| formula | symmetry | case | functional | remark | result | experiment |
|---|---|---|---|---|---|---|
| HfNb$_{2}$Sb | Cmcm | - | r²SCAN+SOC | - | density of states within about 0.2 eV of the Fermi energy 0.619 states/eV per atom | - |
| Fm-3m Ag(100)/Fm-3m NdN(100) | - | - | r²SCAN+rVV10 with HSE06 band edges | this method failed a lab check: a barrier's change between two metals on one substrate; 4f levels left out | Schottky barrier Φ$_{n}$ -0.313 eV; Schottky barrier Φ$_{p}$ 0.808 eV | - |
| La$_{5}$YTe$_{6}$ | C2/m | - | r²SCAN+rVV10 | - | bulk modulus B 62 GPa | - |
| NH$_{4}$ScF$_{4}$ | Pnma | - | r²SCAN+rVV10 | - | E_above_hull 0.0 meV per atom; cohesive energy E$_{c}$ 4.50 eV atom⁻¹; ρ$_{calc}$ 2.23 g cm⁻³ | - |
| TiNpSrO6 | No. 163 | - | r2SCAN | - | magnetic moment at the Np site 1.01 Bohr magnetons; magnetic moment at the O site -0.04 Bohr magnetons | - |
| CaCoGe2O6 | C2/c | - | r²SCAN+U | - | volume 12.0 Å3/atom | - |
| CoPd$_{6}$Cu | P4/mmm | - | r2SCAN | - | zz component of the Co electric-field-gradient tensor in its principal axis system -3.04 ×10²¹ V/m²; EFG asymmetry parameter η at the Co site 0.00; absolute value of the nuclear quadrupole coupling constant of cobalt 30.9 MHz; highest nuclear quadrupole resonance frequency of cobalt 6.62 MHz; zz component of the Cu electric-field-gradient tensor in its principal axis system -0.03 ×10²¹ V/m² | - |
| Ti$_{2}$Ta$_{2}$Ru$_{2}$Co$_{3}$Ni$_{3}$ | P1 | - | MACE-MPA-0 (machine-learned potential) | without LO-TO splitting | highest phonon wavenumber at q = 0 (without LO–TO splitting) 353 cm-1 | - |
| covellite CuS | P6$_{3}$/mmc | - | revTPSS | - | ΔH$_{f}$ -0.05 eV atom⁻¹ | formation enthalpy = -53.1 kJ/mol (covellite, 298.15 K) |
| CuN$_{4}$O$_{10}$ | P2$_{1}$/m | - | r²SCAN+rVV10 | - | magnetic moment per atom 0.00 μB per atom | - |
| anti-CdI2-type Ta$_{2}$C | - | (0001)-oriented surface | r2SCAN | - | vacuum work function 4.95 eV | - |
| Ag$_{2}$GeSeS$_{2}$ | Cmc2$_{1}$ | Cr atom occupying an Ag lattice site ($\mathrm{Cr_{Ag}}$) | r²SCAN, against HSE06's band edges | - | donor ionization energy 0.47 eV; deepest defect level measured from the nearest band edge 0.47 eV | - |
| Mg$_{6}$AuIn | P-6m2 | - | r2SCAN | - | ρ × λ (worst axis) 15.2 ×10⁻¹⁶ Ω m² | - |
| FeCl$_{2}$F$_{2}$ | Cmmm | - | r²SCAN+U+rVV10 shifted to the HSE06 gap | - | refractive index for 589 nm light polarised parallel to the a-axis 1.63; refractive index along the b axis at 589 nm 2.04; index of refraction for c-polarized light (589 nm) 8.50 | - |
| TaMn$_{4}$Ni$_{15}$ | P4/mmm | - | r2SCAN | - | orbital-resolved DOS at E$_{F}$ for Ta 5d (eV⁻¹ per Ta atom) 0.31; orbital-resolved DOS at E$_{F}$ for Mn 3d (eV⁻¹ per Mn atom) 0.14; orbital-resolved DOS at E$_{F}$ for Ni 3d (eV⁻¹ per Ni atom) 0.47 | - |
| Zn4Se3S | R3m | - | r2SCAN | - | energy to release solid Se 1.68 eV per Se atom; first-step mass loss due to Se release 44.7 % | - |
| Na$_{2}$AmS$_{3}$ | C2/m | - | r2SCAN | - | saturation magnetization 0.42 T; spin polarization at the Fermi level 100 % | - |
| LaNiZn | C2/m | - | r2SCAN | metallic, and in good metals electrons carry most of the heat | Pugh ratio (K/G) 2.45; longitudinal speed of sound 3.62 km/s; transverse sound velocity 1.86 km/s; average acoustic velocity 2.09 km/s; θ$_{D}$ 227 K; κ$_{min}$ 0.55 W/mK | - |
| Pd$_{8}$SbSe$_{2}$ | C2/m | - | r2SCAN | - | orbital-resolved DOS at E$_{F}$ for Pd 4d (eV⁻¹ per Pd atom) 0.34; orbital-resolved DOS at E$_{F}$ for Sb 5s (eV⁻¹ per Sb atom) 0.098; orbital-resolved DOS at E$_{F}$ for Sb 5p (eV⁻¹ per Sb atom) 0.34; orbital-resolved DOS at E$_{F}$ for Se 4p (eV⁻¹ per Se atom) 0.48 | - |
| Ti$_{2}$RhSi$_{2}$ | P4/mbm | - | r2SCAN | - | mean imaginary part of the interband dielectric function from 800 to 2500 nm 27 | - |
| NbHfO4 | P-42_1m | N substituting for O (next to 2 Hf and 1 Nb), site fraction 1/16 | SevenNet-l3i5 (machine-learned potential) | - | energy of substitution 2.66 eV | - |
| In2Al3As3P2 | Imm2 | - | PBEsol | - | ΔH$_{f}$ -0.35 eV atom⁻¹ | - |
| Cs2KMoBrF5 | I4mm | +1.5% biaxial strain in the (001) plane | r2SCAN | - | calculated VBM–CBM gap 2.72 eV | - |
| Ti$_{4}$VIr$_{3}$ | Pmmm | - | r2SCAN | - | calculated VBM–CBM gap 0.00 eV | - |